Calculated properties

crystal, space group, method, result
VCr3Pd12, P4/mmm, DFT (r2SCAN), ΔEf -0.2 eV/atom
Se(10-10)/NaH(100), -, r2SCAN+rVV10 with HSE06 band edges, band offset VBM(Se) − VBM(NaH) 0.0331 eV; band offset CBM(Se) − CBM(NaH) -3.29 eV
Ti5TaN6, C2/m, DFT (r2SCAN), "ħω_p 7.57 eV; root-mean-square Fermi velocity 7.13 ×10⁵ m/s; figure of merit ρ0λ 6.36 ×10⁻¹⁶ Ω m²; lowest free-carrier plasma energy 7.37 eV; ωp,max 7.74 eV; ρ × λ (best axis) 6.11 ×10⁻¹⁶ Ω m²"
Cu2CaO2, I4_1/amd, DFT (PBEsol), electron band mass 0.22 m_0